Calculated properties

Crystal  Space group  Case  Method  Longest distance from Au to its first shell of neighbours [Å]  Mean transverse strain [%]
CuNi2AuIn2  Cmmm  -3% uniaxial strain along [001]  r2SCAN  3.115  1.992